DFT results

Rh14Sr5B10 (Fmmm, orthorhombic) by r2SCAN -> Drude plasma frequency 2.44 eV, root-mean-square Fermi velocity 4.24 ×10⁵ m/s, ρ·λ 37.8 ×10⁻¹⁶ Ω m², lowest Drude plasma frequency 2.15 eV, Drude plasma energy (maximum over directions) 2.80 eV, figure of merit ρλ along the optimal transport axis 30.0 ×10⁻¹⁶ Ω m²
Fe2F5·2H2O (C2/c, monoclinic) by r2SCAN+U -> vibrational free energy at 50 K 134 meV/atom, vibrational free energy at 100 K 132 meV/atom, vibrational free energy at 200 K 123 meV/atom, vibrational free energy at 298 K 106 meV/atom, vibrational free energy at 600 K 24 meV/atom, vibrational free energy at 1000 K -134 meV/atom